First-principles data

TaMoSe$_{4}$ [P$\bar{6}$m2, No. 187] by r2SCAN+rVV10 => site moments (Ta) 0.35 μB
MnAu$_{4}$ [Immm, No. 71] by r²SCAN => site moments (Mn) 4.22 μB [observed: MnAu4 (I4/m): ordered moment = 4.15 μB (for Mn)]
SrLaMnO$_{4}$ [I4mm, No. 107] by r2SCAN+U => site moments (Mn) 3.39 μB [observed: SrLaMnO4 (K2NiF4 type, I4/mmm): ordered moment = 3.3 μB (for Mn, neutron diffraction)]
CoIrS$_{4}$ [P2$_{1}$/c, No. 14] by r²SCAN => site moments (Co) 1.68 μB, site moments (Ir) 0.07 μB
K$_{6}$NiCl$_{8}$ [Fm$\bar{3}$m, No. 225] by r2SCAN+U+rVV10 => site moments (Ni) 1.72 μB
Fr$_{2}$CuCrSe$_{4}$ [Fddd, No. 70] by r2SCAN+rVV10 => site moments (Cu) -0.15 μB, site moments (Cr) 1.61 μB, site moments (Se) -0.09 μB
YAgUS4 [Imma] by r2SCAN+rVV10 => site moments (U) 1.90 μB
Cs$_{4}$FeSe$_{4}$ [P4$_{2}$/nmc, No. 137] by r2SCAN+rVV10 => site moments (Fe) 3.19 μB, site moments (Se) 0.05 μB
CaTiRuO$_{6}$ [P$\bar{3}$, No. 147] by r²SCAN => site moments (Ru) 1.08 μB
YbYAl$_{6}$(BO$_{3}$)$_{8}$ [R32, No. 155] by r²SCAN => site moments (Yb) 0.94 μB
LiMn$_{2}$ZrSe$_{6}$ [P$\bar{3}$m1, No. 164] by r2SCAN+rVV10 => site moments (Mn) 3.67 μB
CuNi$_{3}$Sn$_{2}$S$_{8}$ [Imm2, No. 44] by r²SCAN => site moments (Cu) -0.07 μB